Calculated properties

According to r2SCAN+rVV10, Cu₆TaNbTe₈ [P4̄m2, no. 115] has a cell volume V of 411.2 Å³ and a number of formula units Z of 1.
According to DFT-r2SCAN, Ho₃Cu₃AlSi₂ [Amm2, no. 38] has a cell volume V of 320.0 Å³, a number of atoms in the cell of 18 and a volume per atom of 17.78 Å³.
According to DFT-PBEsol, VMo₂S₄ [C2/m, no. 12] (remark: not the ground state) has a cell volume V of 214.2 Å³ and a number of formula units Z of 2.
According to r2SCAN+rVV10, AuPbAsO₄ [P1̄, no. 2] has a cell volume V (Z = 2) of 218.8 Å³.
At the DFT-r2SCAN level, V₄SeS₃ [Pmm2, no. 25] shows a cell volume V (8 atoms) of 130.8 Å³.
According to DFT-PBEsol, La2NiPdMn2Ge4 [C222] has a cell volume V of 361.7 Å³ and a number of atoms in the cell of 20.
At the PET-OMAD-S (machine-learned potential) level, ZrTiGe₂ [Amm2, no. 38] shows a cell volume V (8 atoms) of 137.0 Å³.
At the MACE-MPA-0 (machine-learned potential) level, Cs₂AuBiI₆ [P4/mmm, no. 123] shows a cell volume V (Z = 1) of 472.5 Å³.
At the DFT-HSE06 level, SrCaMg₄N₄ [P2₁/m, no. 11] shows a cell volume V of 271.2 Å³, a number of atoms in the cell of 20 and a volume per atom of 13.56 Å³.
At the r2SCAN+U level, Fe2P2O7 [C2/m] shows a cell volume V (Z = 2) of 244.6 Å³.
At the DFT-PBEsol level, ScTaReZn [F4̄3m, no. 216] shows a cell volume V of 260.9 Å³ and a number of atoms in the cell of 16.
At the DFT-r2SCAN level, Na2TiO3 [P-1] shows a cell volume V (Z = 2) of 130.9 Å³.